First-principles data

Within PBEsol, TaTiC2 (space group R-3m) is found to have an entropy at 298.15 K of 64.72 J/(mol K).